{"compound": "MnFe4Ga", "space_group": "P3m1", "method": "r2SCAN", "average energy of a set of vacancies [eV]": 1.32}